Calculated properties

[DFT-r2SCAN] Ti6O (P-31m), at 600 K (remark: metallic, and in good metals electrons carry most of the heat; by r2SCAN, their part is 11 W/(m K) at 300 K; the lattice part leaves out scattering by electrons, so may be too high): lattice thermal conductivity κL = 7.4 W/(m K), κL (isotopically pure) = 7.6 W/(m K), lattice contribution to the thermal conductivity with 100 nm grains = 6.1 W/(m K), thermal diffusivity of the lattice = 2.8 mm²/s, volumetric heat capacity at constant volume = 2.63 MJ/(m³ K), mode-heat-capacity-weighted average anharmonic linewidth as a percentage of frequency = 1.7
[DFT-r2SCAN] hcp ruthenium, at 600 K (remark: metallic, and in good metals electrons carry most of the heat; the lattice part leaves out scattering by electrons, so may be too high): lattice contribution to the thermal conductivity parallel to a = 25 W/(m K), lattice thermal conductivity along [010] = 25 W/(m K), lattice thermal conductivity along the c axis = 41 W/(m K)